We ran DFT (r2SCAN) on BaCaMgSb2 [Cmc21] and found that its powder SHG coefficient is 18.3 pm/V, its largest second-harmonic generation d coefficient for all-parallel polarisations is 32.5 pm/V and its nonlinear optical Miller delta δM is 0.034 pm/V. We ran hybrid DFT (HSE06) on ZnS [P6₃mc] ((0001) plane strained biaxially by +2%) and found that its theoretical min. direct gap is 3.142 eV. Experiment gives unstrained ZnS (β, F-43m) a band gap of 3.6 eV (0 K). When Sc₂Ni₃Si₅ [Ibam] is calculated with DFT (r2SCAN), the density of states at the Fermi level is 0.27 per eV per atom. When Rb₃WI₂F₆ [C2/m] is calculated with r2SCAN+U, the net magnetization is 0.030 T. When CdSbI [P2₁/m] is calculated with rMGGAC, the electron band mass is 0.24 m₀. We ran r2SCAN+U on TlSr₃NiO₆ [C2/c] and found that its hole effective mass at 4° from the c axis is 2.0 m₀, its b-axis hole mass mh,b is 6.8 m₀ and its hole mass 4° off the bc-plane normal is 9.1 m₀. When Zn on Se's site in zinc-blende ZnSe [F-43m] is calculated with r2SCAN with HSE06 band edges, the zero-phonon line energy E_ZPL for capture of a hole by the defect with charge +1 is 1.23 eV, the relaxation energy for hole capture in charge state +1 is 0.55 eV, the average phonon energy ⟨ħω⟩ for hole trapping at a defect of charge +1 is 18 meV, the lower-bound estimate of the Huang–Rhys parameter S for hole trapping in charge state +1 is 31.0, the classical energy barrier for hole capture by multiphonon emission at charge +1 is 0.21 eV and the Eem (radiative h⁺ capture, initial charge +1) is 0.69 eV. When YAtCl₂ [C2/m] is calculated with r2SCAN+rVV10, the hole effective mass at 2° from the c axis is 2.7 m₀, the hole mass 2° off the bc-plane normal is 9.2 m₀ and the b-axis hole mass mh,b is 27 m₀. We ran DFT-PBEsol on InMnGaF₆ [P312] and found that its mean atomic volume is 16.2 Å3/atom. When RbGdHgS₃ [Cmcm] is calculated with r2SCAN+U ΔSCF, scaled to measurement, the estimated lowest 4f→5d absorption energy of Ce³⁺ is 2.75 eV. We ran DFT (r2SCAN) on Gd₃Os₂O₁₀ [P1̄] and found that its DOS at the Fermi level (SOC included) is 0.21 per eV per atom. When C15H13ClN2O3 [P-1] is calculated with r2SCAN+rVV10, the hole effective mass along a direction 9° from [110] is 2.1 m₀, the hole effective mass along a direction 17° from [11̄1̄] is 4.3 m₀ and the hole effective mass at 20° from the normal to the ab plane is 7.6 m₀.